First-principles data

Within rMS-RPBEl, NaTbTe2 (R-3m) is found to have a unit cell volume (hexagonal axes) of 398.6 Å³, a number of formula units Z of 3 and a volume per atom of 33.22 Å³. Within PET-OMat-S (machine-learned potential), PbSi2CGe2 (P3m1) is found to have a volume of the unit cell of 114.6 Å³ and a number of atoms in the cell of 6. Within r2SCAN+U, RbNiF3 (P63/mmc) is found to have a unit cell volume of 289.6 Å³, a number of formula units Z of 4 and a volume per atom of 14.48 Å³. Ag3Cu2NiSn2 (R3m) was studied in LDA, where its unit cell volume (hexagonal axes, 24 atoms) equals 371.6 Å³ and its volume per atom equals 15.48 Å³. rock-salt PbSe was studied in PW91, where its volume of the unit cell equals 243.9 Å³ and its number of formula units Z equals 4. Within mBEEF, WC-type HfS (P-6m2) is found to have a cell volume of 33.43 Å³ and a number of formula units Z of 1. Within r²SCAN, HfZrIr2As2 (P-4m2) is found to have a unit cell volume of 114.1 Å³, a number of formula units Z of 1 and a volume per atom of 19.01 Å³. Within MACE-MPA-0 (machine-learned potential), ordered Ta2.5Nb2.5Mn (Pmmm) is found to have a volume of the conventional unit cell (12 atoms) of 204.1 Å³. NaVO3 (I41) was studied in r2SCAN+U, where its unit cell volume (40 atoms) equals 509.2 Å³. Hf2TiRu6Fe3C3 (C2/m) was studied in PBEsol, where its conventional cell volume (30 atoms) equals 366.2 Å³. Within r²SCAN, KAl(SO4)2 (P-3) is found to have a conventional cell volume (Z = 1) of 154.1 Å³ and a volume per atom of 12.84 Å³. SrZnO2 (Pnma) was studied in HSE06, where its cell volume V (Z = 4) equals 221.0 Å³.